{"compound": "KAlGe", "space_group": "P-6m2", "method": "PBEsol", "volume [Å³ per atom]": 28.4}
{"compound": "ordered Zr₀.₇₅Ti₀.₂₅Se₂", "space_group": "R3̄m", "method": "r2SCAN+rVV10", "field gradient Vzz (Zr) [×10²¹ V/m²]": -2.45, "field gradient's asymmetry (Zr)": 0.06, "quadrupole coupling size (Zr) [MHz]": 10.4, "highest NQR line (Zr) [MHz]": 3.13, "field gradient Vzz (Ti) [×10²¹ V/m²]": -1.53, "field gradient's asymmetry (Ti)": 0.00}